Within optB88-vdW, ScTe (P4/nmm, No. 129) is found to have an electronic density of states near the Fermi level (within about 0.2 eV) of 0.681 states/eV per atom and a mean carrier speed at the Fermi energy of 3.706 10⁵ m/s.
Ta$_{2}$NbWMo$_{2}$ (Cmmm, No. 65) was studied in DFT-r2SCAN, where its ρ equals 13.77 g/cm^3, its average distance from each atom to its closest neighbor equals 2.782 Å, its lattice parameter a equals 4.556 Å, its unit-cell edge length b equals 13.66 Å, its c equals 3.219 Å and its mean bond length between the Mo site and its 14 nearest neighbours equals 2.973 Å.
Fe$_{2}$RuTe$_{3}$Se$_{3}$ (P2$_{1}$2$_{1}$2$_{1}$, No. 19) was studied in r2SCAN+rVV10, where its formation energy from the elements equals -0.26 eV/atom.
Within DFT-r2SCAN, Sc3InAl (Cmcm) is found to have a formation energy from the elements of -0.40 eV/atom.